barium scandium tantalum sulfide Ba<sub>2</sub>ScTaS<sub>6</sub> [P2<sub>1</sub>/c] by r²SCAN => EFG V<sub>zz</sub> (Ba) 3.78 ×10²¹ V/m², EFG asymmetry parameter η at the Ba site 0.85, absolute value of the nuclear quadrupole coupling constant of barium 21.6 MHz, highest nuclear quadrupole resonance frequency of barium 12.0 MHz, EFG V<sub>zz</sub> (Sc) 0.175 ×10²¹ V/m², EFG asymmetry parameter η at the Sc site 0.74
ZrRhIr<sub>2</sub> intermetallic [P4/mmm] by r²SCAN => EFG V<sub>zz</sub> (Zr) -1.75 ×10²¹ V/m², EFG asymmetry parameter η at the Zr site 0.00, absolute value of the nuclear quadrupole coupling constant of zirconium 7.43 MHz, highest nuclear quadrupole resonance frequency of zirconium 2.23 MHz, EFG V<sub>zz</sub> (Rh) -2.95 ×10²¹ V/m², EFG asymmetry parameter η at the Rh site 0.00